According to DFT-r2SCAN, Zr3Ga (space group Pm-3m) has a volume of the conventional unit cell (4 atoms) of 81.95 Å³ and a volume per atom of 20.49 Å³.
At the DFT-r2SCAN level, Li2Fe2OSe3 (space group Pc) shows a volume of the conventional unit cell of 308.8 Å³ and a number of atoms in the cell of 16.